Y2CrMoCSi2 (space group Cm), V substituting for Cr, 1 in 4; hybrid DFT (HSE06); density of states within about 0.4 eV of the Fermi level 0.259 states/eV per atom
Ba2ZrSe4 (space group I4/mmm); r2SCAN+rVV10; elastic constant (C11) 111 GPa; elastic constant (C12) 22.3 GPa; elastic constant (C13) 27.8 GPa; elastic constant (C33) 102 GPa; elastic constant (C44) 18.3 GPa; elastic constant (C66) 20.6 GPa
MnScTiO5 (space group P21); r2SCAN+U; density 4.32 g/cm³; energy above competing phases 10 meV/atom
BaTb2S4 (space group Pnma, orthorhombic), at a temperature of 300 K; r2SCAN+rVV10; lattice thermal conductivity within one 100 nm grain (a) 1.5 W/(m K); lattice thermal conductivity within one 100 nm grain (b) 3.6 W/(m K); lattice thermal conductivity within one 100 nm grain (c) 1.7 W/(m K)
Y4Cu2Ga5 (space group P2/m, monoclinic); DFT (r2SCAN); mean Bader charge (Y) 1.57 e; mean Bader charge (Cu) -1.00 e; mean Bader charge (Ga) -0.86 e
MoTe2 monolayer on a VN(100) electrode; r2SCAN+rVV10; unrelaxed work of separation 0.528 J/m²; spacing 3.23 Å; work function of the contact 3.79 eV; change of vacuum level on adding the sheet 0.259 eV
PuPt4Ag (space group F-43m, cubic); DFT (r2SCAN); formation energy -0.68 eV per atom
Ga3N2Sb (space group Cm); HSE12; theoretical band gap 0.00 eV
Ba2ThPuO6 (space group C2/m, monoclinic); r2SCAN+U; formation energy -3.54 eV per atom
LiAgSnCl6 (space group P-31c, trigonal); r2SCAN shifted to the HSE06 gap; onset of direct absorption at 1 per μm 3.42 eV; theoretical onset above band gap 0.46 eV; onset of direct absorption at 10 per μm 3.53 eV; direct absorption at 589 nm 0.00 per μm; efficiency of an ideal solar cell 0.5 μm thick by direct absorption 1.8 %
Sc8Cu2In (space group C2/m, monoclinic); DFT (r2SCAN); resistivity times mean free path along worst axis 52.9 ×10⁻¹⁶ Ω m²; spin polarisation of current 7 %
Sr2Pt4BiSb3 (space group P-4m2, tetragonal); DFT (r2SCAN); colour CIELAB (L*) 77; colour CIELAB (a*) -3; colour CIELAB (b*) 19; colour CIELAB (C*) 19